Calculated properties

Calculations on a substitutional Si impurity at the Ga site in monoclinic GaAl2N3 (Cm, no. 8) (Wyckoff position 2a (0, 0, 0)) with HSE06 yield a transition level ε(+1/0) measured from the VBM of 4.63 eV and a transition level ε(+1/0) measured down from the CBM of 0.05 eV.
Calculations on Li on Mg's site in MgSnAsP (I212121) with HSE06 yield a transition level ε(0/-1) measured from the VBM of 0.04 eV and a transition level ε(0/-1) measured down from the CBM of 1.67 eV.
With DD-RSH-CAM, we obtain for O vacancy in Pb2ZrTiO6 (P4mm) (site 4d at 0.26 0.26 0.35) (remark: further charges may be stable) a transition level ε(+2/+1) measured from the VBM of 3.14 eV, a transition level ε(+2/+1) measured down from the CBM of 0.75 eV and a transition level ε(+1/0) measured from the VBM of 3.80 eV.
With r2SCAN with HSE06 band edges, we obtain for a S vacancy defect in tetragonal ordered Cd0.5Zn0.5S (P-4m2, no. 115) (remark: further charges may be stable) a transition level ε(+2/0) measured from the VBM of 1.19 eV and a transition level ε(+2/0) measured down from the CBM of 1.35 eV.
Calculations on a Zr vacancy defect in triclinic ordered Hf0.75Zr0.25O2 (P-1, no. 2) with HSE06 (remark: further charges may be stable) yield a transition level ε(+1/0) measured from the VBM of 0.63 eV, a transition level ε(+1/0) measured down from the CBM of 4.89 eV, a transition level ε(0/-4) measured from the VBM of 2.00 eV and a transition level ε(0/-4) measured down from the CBM of 3.51 eV.
Calculations on an O vacancy defect in tetragonal BaPr2Sc2O7 (P4_2/mnm, no. 136) (8j, frac. coords. 0.31 0.31 0.29) with r2SCAN with HSE06 band edges (remark: further charges may be stable; 4f levels left out) yield a transition level ε(+2/+1) measured from the VBM of 3.06 eV, a transition level ε(+2/+1) measured down from the CBM of 2.12 eV, a transition level ε(+1/0) measured from the VBM of 3.97 eV and a transition level ε(+1/0) measured down from the CBM of 1.20 eV.
Calculations on a substitutional Dy impurity at the Cd site in tetragonal BeCdSi2P4 (I-4, no. 82) with HSE06 (remark: 4f levels left out) yield a transition level ε(+1/0) measured from the VBM of 1.83 eV and a transition level ε(+1/0) measured down from the CBM of 0.22 eV.
With HSE06, we obtain for Zn vacancy in Zn5TeSe4 (I-4m2) (site 4e at 0 0 0.19) a transition level ε(0/-1) measured from the VBM of 0.63 eV, a transition level ε(0/-1) measured down from the CBM of 1.44 eV, a transition level ε(-1/-2) measured from the VBM of 1.05 eV and a transition level ε(-1/-2) measured down from the CBM of 1.02 eV.
With HSE06, we obtain for a substitutional Cl impurity at the O site in monoclinic bismuth selenite (Bi2(SeO3)3) (P2_1/c, no. 14) (on the 4e position, fractional coordinates 0.06, 0.05, 0.43) a transition level ε(+1/0) measured from the VBM of 2.63 eV, a transition level ε(+1/0) measured down from the CBM of 2.15 eV, a transition level ε(0/-1) measured from the VBM of 2.95 eV and a transition level ε(0/-1) measured down from the CBM of 1.83 eV.
Calculations on a substitutional Sm impurity at the Sr site in monoclinic SrSiN2 (P2_1/c, no. 14) with HSE06 (remark: 4f levels left out) yield a transition level ε(+1/0) measured from the VBM of 3.10 eV, a transition level ε(+1/0) measured down from the CBM of 0.98 eV, a transition level ε(0/-1) measured from the VBM of 3.88 eV and a transition level ε(0/-1) measured down from the CBM of 0.19 eV.
With HSE06, we obtain for a substitutional Al impurity at the Mg site in orthorhombic MgCoBO4 (Pnma, no. 62) a transition level ε(+1/0) measured from the VBM of 3.21 eV and a transition level ε(+1/0) measured down from the CBM of 1.19 eV.
Calculations on Cl on O's site in Sn7GeO16 (Immm) (site 8l at 0 0.19 0.38) with r2SCAN with HSE06 band edges (remark: further charges may be stable) yield a transition level ε(+1/0) measured from the VBM of 2.81 eV and a transition level ε(+1/0) measured down from the CBM of 0.02 eV.
With HSE06, we obtain for a substitutional Sn impurity at the In site in orthorhombic SrIn2Se4 (Fddd, no. 70) (Wyckoff position 32h (0.12, 0.25, 0.49)) a transition level ε(+1/0) measured from the VBM of 1.94 eV, a transition level ε(+1/0) measured down from the CBM of 0.61 eV, a transition level ε(0/-1) measured from the VBM of 2.06 eV and a transition level ε(0/-1) measured down from the CBM of 0.49 eV.
With r2SCAN with HSE06 band edges, we obtain for a substitutional Si impurity at the As site in hexagonal CaGa2As2 (P6_3/mmc, no. 194) a transition level ε(0/-1) measured from the VBM of 0.01 eV and a transition level ε(0/-1) measured down from the CBM of 0.47 eV.
Calculations on Sr vacancy in Sr3Ga2P4 (C2/c) (site 8f at 0.12 0.37 0.54) with r2SCAN with HSE06 band edges (remark: further charges may be stable) yield a transition level ε(+2/-2) measured from the VBM of 0.13 eV and a transition level ε(+2/-2) measured down from the CBM of 1.65 eV.
With HSE06, we obtain for S on Hf's site in amorphous HfO2 (mean over sites) (remark: this method failed its lab check; a learned potential made the glass) a transition level ε(+2/+1) measured from the VBM of 3.92 eV, a transition level ε(+2/+1) measured down from the CBM of 1.69 eV, a transition level ε(+1/0) measured from the VBM of 1.14 eV, a transition level ε(+1/0) measured down from the CBM of 4.47 eV, a transition level ε(0/-1) measured from the VBM of 4.13 eV and a transition level ε(0/-1) measured down from the CBM of 1.49 eV.